First-principles data

At the GGA-PBEsol level, trigonal SnHf3O8 (P3m1) shows a unit-cell volume of 354.4 Å³ and a number of atoms in the cell of 12. According to AM05, Cd4Zn2STe5 (P3m1) has a unit-cell volume of 371.9 Å³ and a number of formula units Z of 1. At the GGA-PBEsol level, tetragonal Mg2Y3Sc (P4/mmm) shows a unit-cell volume of 161.4 Å³ and a number of formula units Z of 1. At the HSE06 hybrid DFT level, orthorhombic W3O5 (Pnnm) shows a unit-cell volume of 397.1 Å³ and a number of formula units Z of 4.